DFT results

CuAu-ordered GaInSb₂ (No. 115) by PET-OMAD-S (machine-learned potential) -> cell volume (4 atoms) 126.0 Å³
MnFe5 (P4/mmm) by r²SCAN -> cell volume (Z = 1) 71.88 Å³, volume per atom 11.98 Å³
tetragonal HfO₂ (No. 137) by CHGNet 0.3.0 (machine-learned potential) -> cell volume 68.03 Å³, number of atoms in the cell 6, volume per atom 11.34 Å³
orthorhombic Sc₂HfTe₄ (No. 65) by HSE06 -> cell volume 386.8 Å³, number of formula units Z 2